r2SCAN run on Mo2OsB2 (space group Pnnm, #58) finished: mean Bader charge (Mo) = 0.87 e, mean Bader charge (Os) = -0.53 e, mean Bader charge (B) = -0.60 e
r2SCAN run on Pt3Ge2Si2 (space group C2/m, #12) finished: mean Bader charge (Pt) = -1.13 e, mean Bader charge (Ge) = 0.50 e, mean Bader charge (Si) = 1.18 e